Simulation summary

Task: estimate the r2SCAN with the coupling to phonons result for Ti4CN2 (Cmmm, no. 65).
Answer: electronic specific heat coefficient γ calculated with r2SCAN 6.61 mJ/(mol K²)

Q: What does r2SCAN with the coupling to phonons give for YNiC (P42/mmc, no. 131)?
A: The electronic specific heat coefficient γ calculated with r2SCAN is 2.90 mJ/(mol K²).

Task: estimate the r2SCAN with the coupling to phonons result for Zr2AlSi (Amm2, no. 38).
Answer: electronic specific heat coefficient γ calculated with r2SCAN 5.55 mJ/(mol K²)

Q: What does r2SCAN with the coupling to phonons give for Cu6GeSi (Fm-3m, no. 225)?
A: The electronic specific heat coefficient γ calculated with r2SCAN is 7.02 mJ/(mol K²).

Q: What does r2SCAN with the coupling to phonons give for Ho2ZnSb4 (P-4m2, no. 115)?
A: The electronic specific heat coefficient γ calculated with r2SCAN is 8.35 mJ/(mol K²).

Q: What does r2SCAN with the coupling to phonons give for LiLaMg2 (F-43m, no. 216)?
A: The electronic specific heat coefficient γ calculated with r2SCAN is 3.20 mJ/(mol K²).

Task: estimate the r2SCAN with the coupling to phonons result for Sc2SbTe (P63/mmc).
Answer: electronic specific heat coefficient γ calculated with r2SCAN 7.92 mJ/(mol K²)

Q: What does r2SCAN with the coupling to phonons give for SmThN2 (R-3m)?
A: The electronic specific heat coefficient γ calculated with r2SCAN is 3.77 mJ/(mol K²).